Calculated properties

| Crystal | Symmetry | Method | Remark | Total-energy difference E − E(ordered Fmmm) [meV per atom] |
|---|---|---|---|---|
| W₂Ru₂Cu₃Ni | Cmmm, orthorhombic | r2SCAN+rVV10 | doubtful: it includes the strain energy of another functional's geometry | -3.462 |